Simulation summary

PBEsol run on Cu2NiSiO5 [C2/m] (remark: doubtful) finished: volume of the conventional unit cell = 400.9 Å³, number of atoms in the cell = 36
r2SCAN run on SnO2 [P6322] finished: conventional cell volume = 291.3 Å³, number of atoms in the cell = 12
PBEsol run on Mn2IrCo2PtAl2 [P-4m2] finished: unit cell volume = 101.2 Å³, number of formula units Z = 1
PBEsol run on TaAs [I41md] finished: conventional cell volume = 136.7 Å³, number of atoms in the cell = 8, volume per atom = 17.08 Å³
r2SCAN+U run on NaLi2CrCl6 [C2/c] finished: unit cell volume (Z = 4) = 877.6 Å³, volume per atom = 21.94 Å³
SevenNet-l3i5 (machine-learned potential) run on CuMnAs [Pmm2] finished: unit cell volume (Z = 2) = 86.01 Å³
PBE run on SnC [P6_3mc] finished: cell volume = 196.9 Å³, number of formula units Z = 6
r2SCAN+U run on LaCu3AlTc3O12 [P2_1/m] finished: cell volume = 418.0 Å³, number of atoms in the cell = 40
MACE-MPA-0 (machine-learned potential) run on YInN2 [P4/mmm] finished: unit-cell volume = 56.01 Å³, number of atoms in the cell = 4
PBEsol run on TiNiSi [F-43m] finished: volume of the unit cell = 167.8 Å³, number of formula units Z = 4, volume per atom = 13.98 Å³
PBE+D3(BJ) run on MgO finished: unit-cell volume (8 atoms) = 76.13 Å³, volume per atom = 9.517 Å³
rev-vdW-DF2 run on rock salt VN finished: cell volume (8 atoms) = 68.88 Å³
r2SCAN run on IrCuAl4 [R-3m] finished: cell volume V (hexagonal axes) = 294.0 Å³, number of atoms in the cell = 18, volume per atom = 16.33 Å³
r2SCAN+rVV10 run on Ba2PdPaS5 [Cmc2_1] finished: unit cell volume (36 atoms) = 916.2 Å³
r2SCAN run on FeCoNi3 [I4mm] finished: cell volume V (10 atoms) = 108.3 Å³
PET-OMat-S (machine-learned potential) run on Co5IrNi2Si4 [I-42m] finished: volume of the conventional unit cell (24 atoms) = 304.9 Å³